DFT results

| Compound | Space group | System | Method | Remark | Result | experiment |
|---|---|---|---|---|---|---|
| α-MoSi2 | I4/mmm | - | r2SCAN | - | ρ 6.30 g/cc; ΔE vs. competing phases -149 meV atom⁻¹; E_coh per atom 5.46 eV per atom; Fermi-level density of states 0.07 per eV per atom | density 6260 kg/m³, or 6.26 g/cm³ (C11b) |
| Y4BiTe3 | Cmmm | - | PET-MAD-S 1.6 (machine-learned potential) | - | volume 29.8 A^3/atom | - |
| löllingite (iron diarsenide) | - | C at the As position, at the defect's most favorable μ limit | r2SCAN with HSE06 band edges | further charges may be stable | defect formation energy at the valence band maximum (q = +2) 2.27 eV; defect formation energy at the valence band maximum (q = +1) 2.76 eV; defect formation energy at the valence band maximum (q = 0) 3.38 eV; defect formation energy at the valence band maximum (q = -1) 4.65 eV | - |
| Ag2CdSnSe3S | Cm | - | r2SCAN+rVV10 | - | bulk modulus of elasticity 53.5 GPa | - |
| CaNi4Cu8 | I4/mmm | - | r2SCAN | - | electron occupation of the 3d subshell per nickel atom 9.0; mean energy of the filled nickel 3d states measured from the Fermi level -1.63 eV; electron occupation of the 3d subshell per copper atom 9.8; mean energy of the filled copper 3d states measured from the Fermi level -2.96 eV | - |
| non-crystalline Si0.77N0.18B0.05 (density 2.387 g/cm³) | - | - | r2SCAN+rVV10 | a learned potential made the glass; this method failed its lab check; its conductivities tend to be low | Allen–Feldman κ at 600 K 0.848 W/m-K | - |
| Ag (110) (Fm-3m)/CdAs2 (110) (I4_122) junction | - | - | r2SCAN+rVV10 | - | shortest film–substrate distance 2.64 Å; interfacial dipole shift 0.44 eV | - |
| VPd6Bi | P4/mmm | - | r2SCAN + spin-orbit coupling | - | orbital moment per V atom (M ∥ a) 0.057 μ_B; orbital moment per Bi atom (M ∥ a) -0.003 μ_B | - |